Simulation summary

r2SCAN gives Mo1 Ni9 Ti2 (space group P4/mmm) an electric field gradient V_zz at Ti of -0.20 ×10²¹ V/m², an asymmetry parameter of the electric field gradient at Ti of 0.00, an absolute value of the nuclear quadrupole coupling constant of titanium of 1.22 MHz, a highest Ti NQR frequency of 0.261 MHz, an electric field gradient V_zz at Mo of 2.18 ×10²¹ V/m² and an asymmetry parameter of the electric field gradient at Mo of 0.00.

r2SCAN gives Al3 Pt1 Sc2 (space group R-3m) an electric field gradient V_zz at Sc of -0.05 ×10²¹ V/m², an asymmetry parameter of the electric field gradient at Sc of 0.00, an absolute value of the nuclear quadrupole coupling constant of scandium of 0.262 MHz, a highest Sc NQR frequency of 0.056 MHz, an electric field gradient V_zz at Al of -0.92 ×10²¹ V/m² and an asymmetry parameter of the electric field gradient at Al of 0.54.

r2SCAN gives Co1 Fe2 Ga1 N1 (space group P4/mmm) an electric field gradient V_zz at Ga of -0.78 ×10²¹ V/m², an asymmetry parameter of the electric field gradient at Ga of 0.00, an absolute value of the nuclear quadrupole coupling constant of gallium of 3.24 MHz, a highest Ga NQR frequency of 1.62 MHz, an electric field gradient V_zz at N of 0.97 ×10²¹ V/m² and an asymmetry parameter of the electric field gradient at N of 0.00.

r2SCAN predicts that VW4Si10 (space group I4/mmm) has an electric field gradient V_zz at V of -3.07 ×10²¹ V/m², an asymmetry parameter of the electric field gradient at V of 0.00, an absolute value of the nuclear quadrupole coupling constant of vanadium of 3.86 MHz and a highest V NQR frequency of 0.827 MHz.

r2SCAN gives As1 La2 P3 Pd4 (space group P-4m2) an electric field gradient V_zz at La of -0.92 ×10²¹ V/m², an asymmetry parameter of the electric field gradient at La of 0.13, an absolute value of the nuclear quadrupole coupling constant of lanthanum of 4.60 MHz, a highest La NQR frequency of 0.983 MHz, an electric field gradient V_zz at As of -11.8 ×10²¹ V/m² and an asymmetry parameter of the electric field gradient at As of 0.00.

r2SCAN+rVV10 predicts that C9H7ClO2 (space group P2_1/c) has an electric field gradient V_zz at Cl of 32.6 ×10²¹ V/m², an asymmetry parameter of the electric field gradient at Cl of 0.02, an absolute value of the nuclear quadrupole coupling constant of chlorine of 64.4 MHz and a highest Cl NQR frequency of 32.2 MHz.

r2SCAN+rVV10 gives Sn3 Sr1 Te4 (space group Cmmm) an electric field gradient V_zz at Sr of -0.42 ×10²¹ V/m², an asymmetry parameter of the electric field gradient at Sr of 0.01, an absolute value of the nuclear quadrupole coupling constant of strontium of 3.11 MHz and a highest Sr NQR frequency of 0.519 MHz.

r2SCAN+U predicts that Cr1 Ir1 O4 (space group Cmmm) has an electric field gradient V_zz at Cr of -2.42 ×10²¹ V/m², an asymmetry parameter of the electric field gradient at Cr of 0.69, an absolute value of the nuclear quadrupole coupling constant of chromium of 8.77 MHz and a highest Cr NQR frequency of 4.72 MHz.